Formula, Space group, Functional, Maximum local moment m_max [μB], Js [T], Magnitude of the spin polarisation of the Fermi-level density of states [%], E(lowest non-FM order) − E(FM) [meV per magnetic atom]
Co₂IrMn, Fm-3m, r²SCAN, 3.64, 2.01, 55, 224
Al₇MnTa₄, R-3m, r²SCAN, 2.26, 0.00, 0.00, -66